DFT results

crystal  symmetry  system  functional  result
Cs$_6$TeI$_2$Br$_2$  C2/m  -  r²SCAN+rVV10  electrons per atom (filled shells, I 5p) 5.8; band centre from the valence band top (filled shells, I 5p) -2.25 eV; electrons per atom (filled shells, Br 4p) 5.8; band centre from the valence band top (filled shells, Br 4p) -2.77 eV
CoTeO$_4$  P2/m  at 600 K  r²SCAN+U+rVV10  median speed (heat carriers along the best direction) 4.1 km/s; median lifetime (heat carriers along the best direction) 3.3 ps
GaSrSb  Pnma  -  HSE06  calculated band gap 0.00 eV
Mg$_6$LaCa  Amm2  -  r2SCAN  shear modulus 15.4 GPa; Young's modulus 40.0 GPa; Poisson ratio 0.30; density 2.46 g/cm³; hydrostatic bulk modulus 33.1 GPa; universal anisotropy index 1.3
YScCu2Si2  P-3m1  -  r2SCAN  field gradient Vzz (Y) -1.80 ×10²¹ V/m²; field gradient's asymmetry (Y) 0.00; field gradient Vzz (Sc) -0.51 ×10²¹ V/m²; field gradient's asymmetry (Sc) 0.00; quadrupole coupling size (Sc) 2.73 MHz; highest NQR line (Sc) 0.585 MHz
ZnY3N  Pm-3m  -  PET-MAD-S 1.6 (machine-learned potential)  bulk modulus 77 GPa
BaRhF5  P212121  -  r2SCAN  volume 14.2 Å³ per atom
ordered CuAl$_{0.5}$In$_{0.5}$W$_2$O$_8$  C2  -  PBEsol  longitudinal speed of sound in a polycrystal 5.335 km/s; transverse speed of sound in a polycrystal 2.681 km/s; elastic Debye temperature 402.9 K
L12 Fe$_3$Ge  -  -  r2SCAN  mean linear thermal expansion (1000 K) 12.5 ppm/K; mean linear thermal expansion (1300 K) 12.4 ppm/K
Rh3Ir  Pm-3m  +1.5% uniaxial strain along [001]  r2SCAN  lowest optical phonon at the zone centre (negative if imaginary) 149.1 cm⁻¹
TaLi$_3$O$_4$  Pmn2$_1$  -  r2SCAN  electronic permittivity 2.98; ionic permittivity 3.15; refractive index 1.73; birefringence 0.057; reflectance below the gap 0.071; electronic polarisability 8.47 Å³ per formula unit
MoFeCa$_2$O$_6$  C2/m  -  r²SCAN+U  mean Bader basin volume (Ca) 11.8 Å³; mean Bader basin volume (Fe) 8.8 Å³; mean Bader basin volume (Mo) 8.3 Å³; mean Bader basin volume (O) 12.8 Å³
MnOHCl  Pnma  -  r²SCAN+U+rVV10  electrons per atom (filled shells, Cl 3p) 5.6; band centre from the valence band top (filled shells, Cl 3p) -2.99 eV
borcarite (Ca$_4$Mg[B$_4$O$_6$(OH)$_6$](CO$_3$)$_2$)  -  n-type conduction  HSE06+SOC  highest power factor over relaxation time (300 K) 4.8 ×10¹⁰ W/(m K² s); highest power factor over relaxation time (600 K) 7.5 ×10¹⁰ W/(m K² s); highest power factor over relaxation time (900 K) 7.8 ×10¹⁰ W/(m K² s)
CuAu-ordered GaSb$_{0.5}$As$_{0.5}$  P$\bar{4}$m2  -  r²SCAN+rVV10 and r²SCAN  electron Frohlich coupling 0.027; electron polaron binding 0.83 meV; hole Frohlich coupling 0.072; hole polaron binding 2.3 meV; mean longitudinal polar phonon 31 meV
VIrCaO$_6$  C2/c  -  r2SCAN  volume 12.3 Å³ per atom